{"compound": "LiCuRu2O6", "space_group": "Cm", "method": "r²SCAN", "energy above hull (E_hull) [meV atom⁻¹]": 110, "cohesive energy of the solid [eV/atom]": 4.65, "N(EF) [per eV per atom]": 0.27, "γ_band [mJ/(mol K²)]": 6.5, "ρ_calc [g cm⁻³]": 4.39}